tetragonal Ca1 Cd1 F6 Rb2 (P4/nbm, no. 125) | DFT-r2SCAN | magnetic moment: 0.00 μB per formula unit
monoclinic Mn1 Pt3 Se8 (C2/m, no. 12) | rSCAN (remark: another spin order may be lower) | magnetic moment: 3.15 μB per formula unit
monoclinic SiAs (C2/m, no. 12) | DFT-r2SCAN | magnetic moment: 0.00 μB per formula unit
hexagonal Al1 B4 Sc1 (P6/mmm, no. 191) | r2SCAN+rVV10 | magnetic moment: 0.00 μB per formula unit
orthorhombic Ag1 In1 Mg2 Se4 (Pmn2₁, no. 31) | DFT-HSE06 | magnetic moment: 0.00 μB per formula unit
tetragonal Al6 Co3 Ni2 Rh1 (I4/mmm, no. 139) | DFT-r2SCAN (remark: another spin order may be lower) | magnetic moment: 2.43 μB per formula unit
HBO (Pmmn) | HSE06+D3 | magnetic moment: 0.00 μB per formula unit
orthorhombic Li1 O3 Sc2 (Cmcm, no. 63) | DFT-r2SCAN | magnetic moment: 0.00 μB per formula unit